First-principles data

r2SCAN+rVV10 predicts that Na3ErCl6 (P21/c, #14) has an average Bader volume per Na atom of 9.5 Å3, an average Bader volume per Er atom of 14.0 Å3 and an average Bader volume per Cl atom of 32.9 Å3.
r2SCAN meta-GGA predicts that Ni2Cu13 (P-1, #2) has a cell volume per atom of 11.3 Å^3/atom.
r2SCAN meta-GGA predicts that Mg2InBi5 (I4/mmm, #139) (remark: doubtful: it relaxed to a cell whose proportions differ from the given one's by over 8%) has a cell volume per atom of 28.7 Å^3/atom.
r2SCAN meta-GGA gives Sc3Ga4 (Immm, #71) (remark: metallic, and in good metals electrons carry most of the heat) a bulk/shear modulus ratio of 1.52, a longitudinal acoustic velocity of 5.45 km/s, a S-wave velocity V_S of 3.23 km/s, a mean sound velocity v_m of 3.58 km/s, a T_Debye of 402 K and a κ_ph,min of 0.94 W/m-K.
DD-RSH-CAM gives Hf on Mg's site in MgZn7Se8 (F-43m) (remark: further charges may be stable) an E(2+/+) - E_VBM of 1.96 eV and an E_CBM - E(2+/+) of 1.20 eV.
WC predicts that CsVCl6 (C2/m, #12) (remark: doubtful) has an electron effective mass of 2.77 m_0.
r2SCAN+rVV10 gives CsRb2Ag3Sb2 (R-3m, #166) a formation energy of -0.42 eV per atom.
r2SCAN meta-GGA predicts that Co2Ni2Rh (C2/m, #12) has an unscreened Drude plasma frequency ħω_p of 5.69 eV, a lowest principal unscreened plasma frequency of 5.54 eV, a plasmonic figure of merit −ε′/ε″ at 633 nm of 0.44, a solar-weighted absorptance of an optically thick sample of 28 %, a T_vis of a 10 nm film of 16 % and a hyperbolic bandwidth of 0.00 eV.